First-principles data

Within RPBE, the (001) surface of LaZrGe (I4/mmm) (remark: on (001), nearest to Ge and La) is found to have a RPBE activation energy for NH3 dissociation from the gas phase of 0.44 eV, a dissociation barrier of adsorbed NH3 (RPBE) of 0.92 eV and a NH3 dissociation TS energy (RPBE) of 0.44 eV.